{"compound": "Ba3Sr3ScInIr2O12", "space_group": "R32, #155", "method": "HSE06 hybrid DFT", "computed bandgap [eV]": 3.0}
{"compound": "Y2PSb", "space_group": "P4/mmm, #123", "method": "HSE06 hybrid DFT", "computed bandgap [eV]": 0.0}
{"compound": "RbKN6", "space_group": "I422, #97", "method": "evGW0@r2SCAN", "computed bandgap [eV]": 7.4}
{"compound": "Sc2NO", "space_group": "R-3m, #166", "method": "HSE06 hybrid DFT", "computed bandgap [eV]": 0.0}
{"compound": "Pb3P4O13", "space_group": "P-1, #2", "method": "r2SCAN meta-GGA", "computed bandgap [eV]": 4.6}
{"compound": "C10H16N4O9Pb", "space_group": "P-1, #2", "method": "r2SCAN+rVV10", "computed bandgap [eV]": 2.1}
{"compound": "N4I3BrCl4", "space_group": "P-1, #2", "method": "r2SCAN+D3(BJ)", "computed bandgap [eV]": 1.6}
{"compound": "Tl3CeAc2Se6", "space_group": "C2/m, #12", "method": "HSE06 hybrid DFT", "computed bandgap [eV]": 2.3}
{"compound": "KNi(SO4)F", "space_group": "Pna2_1, #33", "method": "HSE06 hybrid DFT", "computed bandgap [eV]": 5.7}
{"compound": "V5Ni4P4", "space_group": "I4/m", "method": "r2SCAN meta-GGA", "computed bandgap [eV]": 0.0}
{"compound": "Re4Si7", "space_group": "Cm, #8", "method": "HSE06+D3", "computed bandgap [eV]": 0.3, "measured": "ReSi1.75 (alloy, triclinic, P1): band gap 0.12 eV (298 K, indirect, optical measurements)"}
{"compound": "CoPd2Ge4", "space_group": "C2/m, #12", "method": "r2SCAN meta-GGA", "computed bandgap [eV]": 0.0}
{"compound": "GeTiO4", "space_group": "P2_1/c, #14", "system": "on the lattice of GeSiO4", "method": "PBEsol0+SOC", "computed bandgap [eV]": 4.6}
{"compound": "K2CeScTe4", "space_group": "P2/m, #10", "method": "HSE06 hybrid DFT", "computed bandgap [eV]": 1.8}
{"compound": "HfTiC2", "space_group": "P4/mmm, #123", "method": "DFT-LDA", "computed bandgap [eV]": 0.0}
{"compound": "Zn2P2O7 (dizinc pyrophosphate)", "space_group": "C2, #5", "method": "HSE06 hybrid DFT", "computed bandgap [eV]": 6.0}
{"compound": "LaVxCo1−xO3 (x = 0.5)", "space_group": "Pnma, #62", "system": "chemically disordered alloy", "method": "HSE06 hybrid DFT", "computed bandgap [eV]": 2.2}
{"compound": "GdSn2NbV8O28", "space_group": "P-1, #2", "method": "HSE06 hybrid DFT", "computed bandgap [eV]": 3.9}
{"compound": "NiMoF6", "space_group": "R-3, #148", "method": "DFT (PBEsol)", "remark": "doubtful: the gap is so narrow that the bands may be crossed or inverted", "computed bandgap [eV]": 0.0}
{"compound": "RbLuMgS3", "space_group": "Cmcm", "method": "HSE06 hybrid DFT", "computed bandgap [eV]": 4.0}
{"compound": "4H-carborundum", "system": "+1% biaxial strain in the (10-10) plane, other dimensions held", "method": "DFT-LDA", "computed bandgap [eV]": 2.1, "measured": "unstrained SiC (4H, P63mc): band gap 3.28 eV"}
{"compound": "orthorhombic barium carbonate", "space_group": "Pnma, #62", "method": "B3LYP", "computed bandgap [eV]": 6.5}
{"compound": "Al5As4Sb", "space_group": "I-4, #82", "method": "HSE06 hybrid DFT", "computed bandgap [eV]": 2.0}
{"compound": "FrTlI2", "space_group": "R-3m, #166", "method": "r2SCAN+rVV10", "computed bandgap [eV]": 3.2}